Calculated properties

| formula | space group | functional | result |
|---|---|---|---|
| tetragonal Sr2Au4Zn2Ga | I4/mmm, No. 139 | r2SCAN | worst-axis ρ0λ 14.1 ×10⁻¹⁶ Ω m² |
| monoclinic KLiFe2Cl8 | C2/m, No. 12 | HSE06 | calculated lowest direct bandgap 3.60 eV |
| tetragonal FeRh4Ga3 | P4/mmm, No. 123 | r2SCAN | magnetic moment per atom 0.00 μB per atom |
| trigonal InGeTe3 | P-31m, No. 162 | r2SCAN+D3(BJ) | C44 7.95 GPa; νH 0.256 |
| monoclinic Sn3GeSe4 | Cm, No. 8 | PBEsol | cell parameter a 15.82 Å; unit-cell edge length b 3.830 Å; c 11.23 Å; D_calc 5.080 g cm⁻³; mean nearest-neighbor separation 2.658 Å; ∠(a, c) of the conventional cell 134.4 ° |
| monoclinic Co2Rh3Pt4 | C2/m, No. 12 | r2SCAN | enthalpy of formation -0.07 eV/atom |
| tetragonal Pu(IO3)4 | P4_2/n, No. 86 | HSE06 | calculated lowest direct bandgap 3.30 eV |
| tetragonal SrPt2GaSi | P4/nmm, No. 129 | r2SCAN | modulus of rigidity (G) 30.1 GPa; modulus of elasticity 83.2 GPa; Poisson's ratio 0.38; D_calc 10.1 g cm⁻³; inverse volume compressibility 118 GPa; AU 1.4 |